Computed values

CaPrNi2O6 (R32) / DFT-r2SCAN / cell volume (hexagonal axes, 30 atoms): 317.1 Å³
Co$_9$Cr$_2$FeN$_3$ (P$\bar{3}$m1, no. 164) / DFT-PBEsol / cell volume (Z = 1): 151.4 Å³ / volume per atom: 10.09 Å³
B1 strontium monoselenide / SevenNet-0+D3(BJ) (machine-learned potential) / cell volume: 240.5 Å³ / number of atoms in the cell: 8 / volume per atom: 30.07 Å³
La$_3$SrTe$_4$ (Cmmm, no. 65) / DFT-r2SCAN / cell volume: 557.0 Å³ / number of atoms in the cell: 16 / volume per atom: 34.81 Å³